Q: What does optB88-vdW give for the tetragonal TaFe2Pt (100) surface (I-4m2) (5.6 Å film)?
A: The magnetization M is 1.06 Bohr magnetons per atom.

Q: What does revTPSS give for L11 NiCu (R-3m) (remark: the magnetic order is undecided)?
A: The magnetization M is 0.00 Bohr magnetons per atom.

Q: What does r2SCAN give for LiGdAuIn (F-43m)?
A: The magnetization M is 0.00 Bohr magnetons per atom.

Task: estimate the r²SCAN0 result for green phase BaDy2CuO5 (remark: in its own antiferromagnetic order; 4f moments left out).
Answer: magnetization M 0.00 Bohr magnetons per atom

Task: estimate the LDA result for cubic MnAl (Pm-3m) (-0.5% biaxial strain in the (110) plane).
Answer: magnetization M 0.94 Bohr magnetons per atom

Task: estimate the rSCAN result for tetragonal CrPt6P (P4/mmm).
Answer: magnetization M 0.52 Bohr magnetons per atom

Q: What does r²SCAN+rVV10 give for orthorhombic InAlSnO5 (Pnnm)?
A: The magnetization M is 0.00 Bohr magnetons per atom.

Task: estimate the r2SCAN result for orthorhombic Sr3Pd2Sn7 (Cmmm).
Answer: magnetization M 0.00 Bohr magnetons per atom

Q: What does r²SCAN+rVV10 give for Cs3MoS4 (Pnma)?
A: The magnetization M is 0.00 Bohr magnetons per atom.

Task: estimate the r2SCAN result for ZnNi2O3(O2) (C2/m).
Answer: magnetization M 0.25 Bohr magnetons per atom

Task: estimate the PBEsol result for the cubic TiMnIrSn (110) surface (F-43m) (4.4 Å film) (remark: doubtful).
Answer: magnetization M 0.57 Bohr magnetons per atom

Q: What does r²SCAN+rVV10 give for monoclinic Tl2Pb3NpSe6 (C2/m)?
A: The magnetization M is 0.00 Bohr magnetons per atom.

Task: estimate the r²SCAN+rVV10 result for monoclinic CdAlGeAs3 (Cc).
Answer: magnetization M 0.00 Bohr magnetons per atom

Q: What does r2SCAN give for tetragonal Bi4Ta6Nb12O13 (P4/mmm) (remark: the magnetic order is undecided)?
A: The magnetization M is 0.02 Bohr magnetons per atom.

Q: What does rev-vdW-DF2 give for orthorhombic N2O (Pnma)?
A: The magnetization M is 0.00 Bohr magnetons per atom.

Q: What does r²SCAN+rVV10 give for Gd2MgSe4 spinel?
A: The magnetization M is 0.00 Bohr magnetons per atom.

Q: What does r2SCAN give for tetragonal La4Cu2O (I4/mmm)?
A: The magnetization M is 0.00 Bohr magnetons per atom.

Task: estimate the r²SCAN+SOC result for L12 FePd3 (spins ferromagnetic).
Answer: magnetization M 1.10 Bohr magnetons per atom
Experiment gives FePd3 (Cu3Au type, Pm-3m) a saturation moment per atom of 1 μB (approximate value).

Q: What does r2SCAN give for orthorhombic La3Si3Sb (Cmcm)?
A: The magnetization M is 0.00 Bohr magnetons per atom.

Task: estimate the r2SCAN result for cubic VMn (Pm-3m).
Answer: magnetization M 0.10 Bohr magnetons per atom

Q: What does r²SCAN+rVV10 give for tetragonal ZnIn2SnP4 (I-4)?
A: The magnetization M is 0.00 Bohr magnetons per atom.

Task: estimate the r²SCAN+rVV10 result for trigonal NbPdAs8 (P-31c).
Answer: magnetization M 0.07 Bohr magnetons per atom

Q: What does r²SCAN+U give for monoclinic NiAuF5 (C2/c)?
A: The magnetization M is 0.00 Bohr magnetons per atom.

Q: What does r2SCAN give for cubic YbCu2 (Fd-3m) (on the lattice of YbPt2) (remark: 4f moments left out)?
A: The magnetization M is 0.00 Bohr magnetons per atom.

Task: estimate the r2SCAN result for tetragonal EuAu2Al2 (P4/nmm).
Answer: magnetization M 0.00 Bohr magnetons per atom

Q: What does r2SCAN give for orthorhombic Sc2Si (Pnma)?
A: The magnetization M is 0.61 Bohr magnetons per atom.

Task: estimate the r²SCAN+rVV10 result for tetragonal Ra4Fe2S4I5 (I4/m).
Answer: magnetization M 0.00 Bohr magnetons per atom

Q: What does r2SCAN give for orthorhombic SrCuScTe3 (Cmcm)?
A: The magnetization M is 0.00 Bohr magnetons per atom.

Task: estimate the LDA result for cubic MnAgCuAl (F-43m).
Answer: magnetization M 0.88 Bohr magnetons per atom

Q: What does r2SCAN give for orthorhombic La6Sn2Ge (Amm2)?
A: The magnetization M is 0.11 Bohr magnetons per atom.

Q: What does r2SCAN give for Hf2ZrSi2 (Pmc21)?
A: The magnetization M is 0.00 Bohr magnetons per atom.

Q: What does r²SCAN+rVV10 give for K4La3PuTe8 (R-3m)?
A: The magnetization M is 0.31 Bohr magnetons per atom.